compound & symmetry & method & result \\
\hline
TmCu3S3 & R-3 & r2SCAN meta-GGA & volume per atom 17.1 Å³/atom \\
AsFeTi & P-62m, #189 & r2SCAN meta-GGA & Ti root mean square displacement (1D RMSD) at 298 K 0.069 Å; Fe root mean square displacement (1D RMSD) at 298 K 0.075 Å; As root mean square displacement (1D RMSD) at 298 K 0.066 Å \\